Simulation summary

Task: estimate the r2SCAN result for Cr2CuPd6 (No. 69).
Answer: E_f -0.14 eV/atom

Task: estimate the r2SCAN + spin-orbit coupling result for As2BaCuMn (No. 119).
Answer: μ_orb of As (spins ∥ c) 0.003 μ_B

Q: What does r2SCAN give for MgSe3Zn2 (No. 157) (constrained to the MgZn2S3 lattice)?
A: The avg. NN distance rNN is 2.355 Å and the mean distance d_avg of the 4 nearest atoms from the Se site is 2.375 Å.

Q: What does PBEsol give for BaN2Zr (No. 129) (pressurized to 12 GPa) (remark: without LO-TO splitting)?
A: The highest Γ-point phonon frequency is 758 cm-1.

Task: estimate the r2SCAN+U result for tavorite lithium iron phosphate hydroxide (absolute temperature 300 K).
Answer: lattice thermal conductivity κL 5.9 W m⁻¹ K⁻¹, κL (isotopically pure) 5.9 W m⁻¹ K⁻¹, lattice contribution to the thermal conductivity with 100 nm grains 4.3 W m⁻¹ K⁻¹, lattice contribution to the thermal diffusivity 2.2 mm²/s, isochoric heat capacity Cv 2.67 MJ/(m³ K) and heat-capacity-weighted phonon–phonon linewidth in per cent of frequency 2.8

Q: What does r2SCAN give for Ni5Pt2Cu2 (C2/m)?
A: The size of the spin moment per nickel atom with spin-orbit interaction included is 0.79 μ_B, the size of the spin moment per platinum atom with spin-orbit interaction included is 0.27 μ_B and the total spin magnetization with SOC is 4.22 μB per formula unit.

Task: estimate the r2SCAN result for InPdZr (No. 194).
Answer: number of electrons in occupied 4d states per Zr atom 3.0, mean energy of the filled zirconium 4d states measured from the Fermi level -2.07 eV, number of electrons in occupied 4d states per Pd atom 9.2, mean energy of the filled palladium 4d states measured from the Fermi level -3.55 eV, number of electrons in occupied 5s states per In atom 1.1 and mean energy of the filled indium 5s states measured from the Fermi level -6.37 eV

Task: estimate the r2SCAN result for Al5FeMn4 (No. 123).
Answer: computed electronic band gap 0.00 eV

Q: What does r2SCAN give for AcAg(SeO3)2 (R-3)?
A: The average volume per atom is 16.5 Å³/atom.

Q: What does r2SCAN give for Na(O2)4 (R-3m)?
A: The second-order elastic constant C11 is 21.6 GPa, the second-order elastic constant C12 is 8.0 GPa, the second-order elastic constant C13 is 9.3 GPa, the second-order elastic constant C33 is 27.5 GPa, the second-order elastic constant C44 is 8.8 GPa and the second-order elastic constant C14 is 3.0 GPa.

Task: estimate the r2SCAN + spin-orbit coupling result for holes in YAsTe (Pnma) (remark: The undoped crystal's own electrons and holes change the coefficient by 10 μV/K or more up to 10²¹ per cm³ at 300 K, up to 10²¹ at 600 K and up to 10²¹ at 900 K, and the second set's often at heavier doping and lower temperature too. Those values, of which some even have their sign reversed, hang on the overlap, and on giving electrons and holes the same relaxation time. r2SCAN can close a real gap. HSE06 gives these bands no gap).
Answer: thermoelectric power (TEP) at 300 K with doping of 1e+18 per cubic centimetre -5 μV/K

Q: What does r2SCAN give for Dy4Ga12Pd (No. 229)?
A: The real part of the dielectric function at 633 nm is -4.3 and the imaginary part of the dielectric function at 633 nm is 28.

Q: What does r2SCAN give for CoGa (No. 12)?
A: The volume scaling exponent of the magnetic moment is 2.51 and the incompressibility K is 155 GPa.

Task: estimate the r2SCAN result for AlCu2Y (No. 166).
Answer: ε″ (interband, 3 eV) 5.9 and ε″ (interband, 5 eV) 8.3

Task: estimate the r2SCAN result for Ti3NiPd3As4 (Pm).
Answer: electric field gradient Vzz at Ni 3.29 ×10²¹ V/m², η of the EFG at Ni 0.10, modulus of the nickel nuclear quadrupole coupling e²Qq/h 12.9 MHz and highest-frequency Ni NQR line 6.45 MHz

Task: estimate the rev-vdW-DF2 result for zinc on the cadmium site (next to 4 Te) in Cd3Hg2STe4 (No. 1) (substitution level 1/9) (remark: doubtful: it includes the strain energy of another functional's geometry).
Answer: ΔE_sub -0.10 eV